When Hf4S (space group P2/c) is calculated with r²SCAN, the total spin moment per formula unit is 0.00 μB. We ran r²SCAN on SrCu2SiS4 (space group I-42m) and found that its total spin moment is 0.00 μB per formula unit. We ran SOGGA on Gd2S2Te (space group P-3m1) (remark: other calculations of this phase find no net moment) and found that its magnetic moment is 14.0 μB/formula unit. When Mn2HgC (space group R-3m) is calculated with LDA (remark: another spin order may be lower), the net moment is 4.29 μB/formula unit. We ran r²SCAN on Sr5GeAs2 (space group I-4) and found that its net magnetic moment is 0.00 μB per formula unit. We ran WC on Ca3HfCrO7 (space group I4mm) (remark: another spin order may be lower) and found that its net magnetic moment is 2.00 μB/formula unit. When Rb4Np3O10 (space group I4/mmm) is calculated with r2SCAN+U, the magnetic moment per formula unit is 5.00 μB. We ran r²SCAN on ScNi2Si2 (space group I4/mmm) and found that its total magnetic moment is 0.00 μB per formula unit.